First-principles data

- LiYPdPb (space group F-43m): BEEF-vdW lowest optical phonon at the zone centre (negative if imaginary) 90.72 cm⁻¹
- Hf2MoIn (space group P4/mmm): DFT-PBEsol lowest optical phonon at the zone centre (negative if imaginary) 91.99 cm⁻¹, resistivity from phonons at 300 K (in the basal plane) 25.94 μΩ cm, resistivity from phonons at 300 K (along c) 38.45 μΩ cm, electron-phonon coupling constant λ 0.475, electrons' mean free path at 300 K 6.049 nm
- zinc-blende MgSe (space group F-43m), +3% biaxial strain in the (001) plane: DFT-r2SCAN lowest optical phonon at the zone centre (negative if imaginary) 255.4 cm⁻¹, mean electronic relative permittivity 4.259, long-wavelength refractive index (mean over directions) 2.064, birefringence (extraordinary less ordinary index) -0.013; vs measured: unstrained MgSe (rock salt, Fm-3m): refractive index 2.44 (at 589 nm); unstrained MgSe (rock-salt, Fm-3m): electronic permittivity 5.95
- Ba3La6CoIr2 (space group P-31m): MACE-MPA-0 (machine-learned potential) lowest optical phonon at the zone centre (negative if imaginary) 26.82 cm⁻¹
- Ba2MgAgAu4Zn4 (space group C2/m): DFT-PBEsol lowest optical phonon at the zone centre (negative if imaginary) 39.64 cm⁻¹
- CsRbCd2P2 (space group P4mm), +0.8% biaxial strain in the (001) plane: DFT-PBEsol lowest optical phonon at the zone centre (negative if imaginary) 61.56 cm⁻¹
- Zr2Co2Ag (space group Immm), +1.5% biaxial strain in the (001) plane, other dimensions held: DFT-r2SCAN lowest optical phonon at the zone centre (negative if imaginary) 104.8 cm⁻¹
- LiLuNiSn (space group F-43m), +2% biaxial strain in the (001) plane: DFT-r2SCAN lowest optical phonon at the zone centre (negative if imaginary) 135.4 cm⁻¹